Formula, Space group, Functional, Tr(μh)/3 at T = 300 K [cm²/Vs]
CdPtNbLi, #216, PBEsol on HSE06 bands + SOC, 635.4